Calculated properties

## O16 P4 V3 (C2/c)
r2SCAN+U+rVV10 results
theoretical band gap: 0.59 eV